{"compound": "Zr2VIr3", "space_group": "P63/mmc", "method": "DFT-r2SCAN", "volume-normalized absorption cross section of a small nanosphere in water (400–700 nm) [μm²/μm³]": 9.7, "volume-normalized absorption cross section of a small nanosphere in water (700–1350 nm) [μm²/μm³]": 3.3}
{"compound": "Al1 Au2 Mn1", "space_group": "P4/mmm", "method": "DFT-r2SCAN", "volume-normalized absorption cross section of a small nanosphere in water (400–700 nm) [μm²/μm³]": 14, "volume-normalized absorption cross section of a small nanosphere in water (700–1350 nm) [μm²/μm³]": 4.5}
{"compound": "As2 Bi1 S3 Y6", "space_group": "C2/m", "method": "DFT-r2SCAN", "volume-normalized absorption cross section of a small nanosphere in water (400–700 nm) [μm²/μm³]": 12, "volume-normalized absorption cross section of a small nanosphere in water (700–1350 nm) [μm²/μm³]": 20}
{"compound": "Cr1 Mg2 N4 Ti1", "space_group": "P2/m", "method": "DFT-r2SCAN", "volume-normalized absorption cross section of a small nanosphere in water (400–700 nm) [μm²/μm³]": 6.1, "volume-normalized absorption cross section of a small nanosphere in water (700–1350 nm) [μm²/μm³]": 7.2}
{"compound": "Mg2 Pd3 Pt4", "space_group": "C2/m", "method": "DFT-r2SCAN", "volume-normalized absorption cross section of a small nanosphere in water (400–700 nm) [μm²/μm³]": 14, "volume-normalized absorption cross section of a small nanosphere in water (700–1350 nm) [μm²/μm³]": 3.6}
{"compound": "As1 Se6 Ti2", "space_group": "C2/m", "method": "r2SCAN+rVV10", "volume-normalized absorption cross section of a small nanosphere in water (400–700 nm) [μm²/μm³]": 12, "volume-normalized absorption cross section of a small nanosphere in water (700–1350 nm) [μm²/μm³]": 6.2}
{"compound": "Cu4 Nd1 P2", "space_group": "Pnnm", "method": "DFT-r2SCAN", "volume-normalized absorption cross section of a small nanosphere in water (400–700 nm) [μm²/μm³]": 14, "volume-normalized absorption cross section of a small nanosphere in water (700–1350 nm) [μm²/μm³]": 5.3}
{"compound": "Mn2 P1", "space_group": "P4/nmm", "method": "DFT-r2SCAN", "volume-normalized absorption cross section of a small nanosphere in water (400–700 nm) [μm²/μm³]": 14, "volume-normalized absorption cross section of a small nanosphere in water (700–1350 nm) [μm²/μm³]": 3.9}
{"compound": "Ba1 La1 Se2", "space_group": "P63/mmc", "method": "r2SCAN+rVV10", "volume-normalized absorption cross section of a small nanosphere in water (400–700 nm) [μm²/μm³]": 8.1, "volume-normalized absorption cross section of a small nanosphere in water (700–1350 nm) [μm²/μm³]": 25}
{"compound": "Sc4AuZn3", "space_group": "P4/mmm", "method": "DFT-r2SCAN", "volume-normalized absorption cross section of a small nanosphere in water (400–700 nm) [μm²/μm³]": 19, "volume-normalized absorption cross section of a small nanosphere in water (700–1350 nm) [μm²/μm³]": 8.0}
{"compound": "Ca1 Ga2 In4", "space_group": "Cmmm", "method": "DFT-r2SCAN", "volume-normalized absorption cross section of a small nanosphere in water (400–700 nm) [μm²/μm³]": 8.7, "volume-normalized absorption cross section of a small nanosphere in water (700–1350 nm) [μm²/μm³]": 2.6}
{"compound": "PdAu4Sn", "space_group": "C2/m", "method": "DFT-r2SCAN", "volume-normalized absorption cross section of a small nanosphere in water (400–700 nm) [μm²/μm³]": 20, "volume-normalized absorption cross section of a small nanosphere in water (700–1350 nm) [μm²/μm³]": 3.8}